We ran r²SCAN on Nb₄C₃ (space group R3m) and found that its avg. Bader vol. (Nb) is 13.3 Å3 and its avg. Bader vol. (C) is 11.4 Å3.
We ran r²SCAN on La₆Pd₆P₁₇ (space group I4̄3m) and found that its avg. Bader vol. (La) is 21.9 Å3, its avg. Bader vol. (Pd) is 19.4 Å3 and its avg. Bader vol. (P) is 19.2 Å3.